## lanthanum molybdenum nitride (LaMoN₃) (space group Pmc2₁)
DFT-r2SCAN results
unit cell volume: 133.8 Å³
number of atoms in the cell: 10

## Ca₄N₂ClI (space group R-3m)
DFT-HSE06 results
unit cell volume (hexagonal axes): 501.7 Å³
number of formula units Z: 3

## AlIn₃N₂PAs (space group Cm)
DFT-PBEsol results
unit cell volume: 309.0 Å³
number of formula units Z: 2
volume per atom: 19.31 Å³

## indium scandium gallium oxide (In₂ScGaO₆) (space group R3)
PW91 results
unit cell volume (hexagonal axes, Z = 3): 359.1 Å³

## calcium aluminum tantalum oxide (Ca₂AlTaO₆) (space group P4/mmm)
DFT-PBE results
unit cell volume (10 atoms): 118.7 Å³

## cesium thallium bismuth fluoride (Cs₂TlBiF₆) (space group Fm-3m)
r2SCAN+rVV10 results
unit cell volume (40 atoms): 914.8 Å³
volume per atom: 22.87 Å³

## Er2Pt9Ga3 (space group C2/c)
DFT-r2SCAN results
unit cell volume: 1851 Å³
number of formula units Z: 8
volume per atom: 16.53 Å³

## HfSiO4 (space group Fmmm)
DFT-PBEsol results
unit cell volume (48 atoms): 1127 Å³
volume per atom: 23.47 Å³